| Compound | Space group | Functional | Result |
|---|---|---|---|
| Ba₈NiAu₃ | #21 | r2SCAN | elastic stiffness constant C44 6.8 GPa; elastic stiffness constant C55 9.3 GPa; elastic stiffness constant C66 6.8 GPa |
| C14 Laves phase ZrRe₂ | - | r2SCAN | elastic stiffness constant C11 358 GPa; elastic stiffness constant C12 241 GPa; elastic stiffness constant C13 201 GPa; elastic stiffness constant C33 402 GPa; elastic stiffness constant C44 72.0 GPa |
| LaPt₂Si | #63 | r2SCAN | elastic stiffness constant C44 50.0 GPa; elastic stiffness constant C55 15.8 GPa; elastic stiffness constant C66 29.2 GPa |
| Ti₇S₁₂ | #2 | r2SCAN | elastic stiffness constant C11 159 GPa; elastic stiffness constant C12 34.5 GPa; elastic stiffness constant C13 26.7 GPa; elastic stiffness constant C22 159 GPa; elastic stiffness constant C23 29.4 GPa; elastic stiffness constant C33 92.1 GPa |
| Ta3Mo8 | C2/m | r2SCAN | elastic stiffness constant C11 384 GPa; elastic stiffness constant C12 182 GPa; elastic stiffness constant C13 198 GPa; elastic stiffness constant C22 403 GPa; elastic stiffness constant C23 186 GPa; elastic stiffness constant C33 385 GPa |
| CoC2N4H2 | Pnnm | r2SCAN | elastic stiffness constant C44 11.0 GPa; elastic stiffness constant C55 2.7 GPa; elastic stiffness constant C66 56.6 GPa |
| AgTeO₄ | #66 | r2SCAN | elastic stiffness constant C44 26.6 GPa; elastic stiffness constant C55 11.4 GPa; elastic stiffness constant C66 15.8 GPa |
| Y3ScSi2C | Immm | r2SCAN | elastic stiffness constant C44 51.3 GPa; elastic stiffness constant C55 46.4 GPa; elastic stiffness constant C66 61.6 GPa |
| Sc₆AgC₃ | #11 | r2SCAN | elastic stiffness constant C11 157 GPa; elastic stiffness constant C12 72.7 GPa; elastic stiffness constant C13 61.5 GPa; elastic stiffness constant C22 198 GPa; elastic stiffness constant C23 50.6 GPa; elastic stiffness constant C33 169 GPa |
| SrIrGe₃ | #107 | r2SCAN | elastic stiffness constant C11 160 GPa; elastic stiffness constant C12 52.2 GPa; elastic stiffness constant C13 65.6 GPa; elastic stiffness constant C33 167 GPa; elastic stiffness constant C44 43.1 GPa; elastic stiffness constant C66 43.4 GPa |
| Ba₂NdSbO₆ | #225 | r2SCAN | elastic stiffness constant C11 278 GPa; elastic stiffness constant C12 66.7 GPa; elastic stiffness constant C44 52.5 GPa |
| Ca₂Fe₂P₂N | #12 | r2SCAN | elastic stiffness constant C44 47.0 GPa; elastic stiffness constant C55 51.8 GPa; elastic stiffness constant C66 46.1 GPa; elastic stiffness constant C15 -7.0 GPa; elastic stiffness constant C25 15.5 GPa; elastic stiffness constant C35 -12.5 GPa |
| BaCr(PO4)2 | C2/m | r2SCAN+U | elastic stiffness constant C46 1.7 GPa |
| Y₂PtGe | #11 | r2SCAN | elastic stiffness constant C11 160 GPa; elastic stiffness constant C12 69.5 GPa; elastic stiffness constant C13 53.3 GPa; elastic stiffness constant C22 150 GPa; elastic stiffness constant C23 85.5 GPa; elastic stiffness constant C33 137 GPa |
| Y₃Sc₄Pt₄ | #71 | r2SCAN | elastic stiffness constant C44 13.9 GPa; elastic stiffness constant C55 20.0 GPa; elastic stiffness constant C66 36.5 GPa |
| Zr₂NiRh | #11 | r2SCAN | elastic stiffness constant C11 203 GPa; elastic stiffness constant C12 148 GPa; elastic stiffness constant C13 126 GPa; elastic stiffness constant C22 211 GPa; elastic stiffness constant C23 139 GPa; elastic stiffness constant C33 180 GPa |
| La₆P₂SeS₃ | #12 | r2SCAN+rVV10 | elastic stiffness constant C11 184 GPa; elastic stiffness constant C12 28.3 GPa; elastic stiffness constant C13 33.0 GPa; elastic stiffness constant C22 141 GPa; elastic stiffness constant C23 77.9 GPa; elastic stiffness constant C33 133 GPa |
| La3YBi4 | Cmmm | r2SCAN+rVV10 | elastic stiffness constant C11 94.4 GPa; elastic stiffness constant C12 15.1 GPa; elastic stiffness constant C13 53.7 GPa; elastic stiffness constant C22 134 GPa; elastic stiffness constant C23 15.0 GPa; elastic stiffness constant C33 94.7 GPa |
| Cu₃Zn₂ | #43 | r2SCAN | elastic stiffness constant C44 64.0 GPa; elastic stiffness constant C55 44.1 GPa; elastic stiffness constant C66 20.9 GPa |
| MgSn2F6 | P21/c | r2SCAN | elastic stiffness constant C46 3.1 GPa |
| Cs3HS2O8 | C2/m | r2SCAN | elastic stiffness constant C11 36.9 GPa; elastic stiffness constant C12 18.4 GPa; elastic stiffness constant C13 14.8 GPa; elastic stiffness constant C22 48.3 GPa; elastic stiffness constant C23 15.4 GPa; elastic stiffness constant C33 31.7 GPa |
| La4ZrP5 | I4 | r2SCAN+rVV10 | elastic stiffness constant C16 -22.2 GPa |
| Ba2ZnBiAs | P21/m | r2SCAN+rVV10 | elastic stiffness constant C44 25.1 GPa; elastic stiffness constant C55 10.8 GPa; elastic stiffness constant C66 15.9 GPa; elastic stiffness constant C15 3.8 GPa; elastic stiffness constant C25 -2.1 GPa; elastic stiffness constant C35 2.4 GPa |
| SrPdAs₂ | #63 | r2SCAN | elastic stiffness constant C44 22.0 GPa; elastic stiffness constant C55 17.7 GPa; elastic stiffness constant C66 37.5 GPa |
| C₆H₆ClCuNO₃ | #2 | r2SCAN+rVV10 | elastic stiffness constant C24 -49.7 GPa; elastic stiffness constant C25 -7.7 GPa; elastic stiffness constant C26 14.8 GPa; elastic stiffness constant C34 -28.8 GPa; elastic stiffness constant C35 -1.3 GPa; elastic stiffness constant C36 11.0 GPa |
| C14H18Br2I2N2 | P-1 | r2SCAN+rVV10 | elastic stiffness constant C11 14.9 GPa; elastic stiffness constant C12 7.5 GPa; elastic stiffness constant C13 4.1 GPa; elastic stiffness constant C22 20.2 GPa; elastic stiffness constant C23 6.8 GPa; elastic stiffness constant C33 34.8 GPa |
| Pd₈P₂Te | #12 | r2SCAN | elastic stiffness constant C44 35.9 GPa; elastic stiffness constant C55 23.0 GPa; elastic stiffness constant C66 60.0 GPa; elastic stiffness constant C15 -13.6 GPa; elastic stiffness constant C25 15.2 GPa; elastic stiffness constant C35 1.6 GPa |
| niobium pyrophosphate (NbP₂O₇) | #4 | r2SCAN | elastic stiffness constant C44 74.6 GPa; elastic stiffness constant C55 29.4 GPa; elastic stiffness constant C66 61.5 GPa; elastic stiffness constant C15 -26.9 GPa; elastic stiffness constant C25 -37.2 GPa; elastic stiffness constant C35 -23.7 GPa |
| AgMgAsO₄ | #82 | r2SCAN | elastic stiffness constant C11 89.3 GPa; elastic stiffness constant C12 53.2 GPa; elastic stiffness constant C13 58.6 GPa; elastic stiffness constant C33 71.7 GPa; elastic stiffness constant C44 17.1 GPa; elastic stiffness constant C66 19.2 GPa |
| InAl₂N₃ | #9 | r2SCAN | elastic stiffness constant C46 -43.1 GPa |
| Sc₃AgAu₂ | #123 | r2SCAN | elastic stiffness constant C11 142 GPa; elastic stiffness constant C12 89.4 GPa; elastic stiffness constant C13 88.7 GPa; elastic stiffness constant C33 138 GPa; elastic stiffness constant C44 52.8 GPa; elastic stiffness constant C66 53.1 GPa |
| Zr₂In₃ | #83 | r2SCAN | elastic stiffness constant C16 -4.5 GPa |